K3In3RhO8 (space group R-3m) by r2SCAN shifted to the HSE06 gap -> computed absorption edge offset above E_g 0.52 eV, lowest photon energy with direct absorption coefficient α_dir ≥ 10 μm⁻¹ 3.03 eV, α_direct at λ = 589 nm 2.1 per μm, η_max of an ideal 0.5 μm thick solar cell (direct transitions only) 10.4 %